{"compound": "orthorhombic La3NiSn2", "space_group": "Pnma", "method": "r2SCAN", "net magnetization [T]": 0.062, "spin polarisation at the Fermi level [%]": 53}
{"compound": "tetragonal Ce4PaO10", "space_group": "I4/mmm", "method": "r2SCAN", "net magnetization [T]": 0.057, "spin polarisation at the Fermi level [%]": 100}
{"compound": "orthorhombic GdCoGa2", "space_group": "Cmmm", "method": "r2SCAN", "net magnetization [T]": 0.00, "magnitude of the spin polarization at the Fermi level [%]": 0.00}
{"compound": "tetragonal Sr2Ni3IrSn4", "space_group": "P-4m2", "method": "r2SCAN", "net magnetization [T]": 0.028, "spin polarisation at the Fermi level [%]": 3}
{"compound": "orthorhombic FePd2Te2", "space_group": "Ibam", "method": "r2SCAN", "net magnetization [T]": 0.30, "spin polarisation at the Fermi level [%]": -17}
{"compound": "monoclinic Rb3VF6", "space_group": "C2/m", "method": "r2SCAN+U", "net magnetization [T]": 0.13}
{"compound": "trigonal CaInMoF6", "space_group": "P-31c", "method": "r2SCAN+U", "net magnetization [T]": 0.21}
{"compound": "tetragonal RbTl2NpF8", "space_group": "I-4m2", "method": "r2SCAN+U", "net magnetization [T]": 0.10}
{"compound": "MoFeNi2", "space_group": "I4/mmm", "method": "r2SCAN", "net magnetization [T]": 0.42, "spin polarisation at the Fermi level [%]": -28}
{"compound": "triclinic CaZnV2O6", "space_group": "P-1", "method": "r2SCAN+U", "net magnetization [T]": 0.17}
{"compound": "tetragonal CrPd14Au", "space_group": "P4/mmm", "method": "r2SCAN", "net magnetization [T]": 0.010, "spin polarisation at the Fermi level [%]": 55}
{"compound": "orthorhombic Ti2VO5", "space_group": "Cmcm", "method": "r2SCAN+U", "net magnetization [T]": 0.38, "spin polarisation at the Fermi level [%]": 100}